We ran PBE+D3 on Cs (space group Im-3m) (remark: from a calculation that gave no moduli) and found that its elastic constant C11 is 2.5 GPa, its elastic constant C12 is 2.0 GPa, its elastic constant C13 is 2.0 GPa, its elastic constant C33 is 2.5 GPa, its elastic constant C44 is 1.6 GPa and its elastic constant C66 is 1.6 GPa. In experiments on Cs (Im-3m), the C11 is 2.47 GPa (bcc, single crystal, 78 K), the C12 is 2.1 GPa (bcc, 298 K) and the C44 is 1.48 GPa (bcc, single crystal, 78 K).

When Cs2Rb2OI2 (space group I4/mmm) is calculated with SevenNet-0 (machine-learned potential), the elastic constant C11 is 19.54 GPa, the elastic constant C12 is 5.89 GPa, the elastic constant C13 is 3.72 GPa, the elastic constant C33 is 13.53 GPa, the elastic constant C44 is 0.05 GPa and the highest zone-centre vibration of the computed cell is 169.3 cm⁻¹.

When Nb2Ge (space group P4/nmm) is calculated with PET-MAD-S 1.6 (machine-learned potential) (remark: doubtful: the cell is unstable against strain in DFT), the elastic constant C11 is 188.0 GPa, the elastic constant C12 is 197.0 GPa, the elastic constant C13 is 89.31 GPa, the elastic constant C33 is 371.1 GPa and the elastic constant C44 is 63.00 GPa.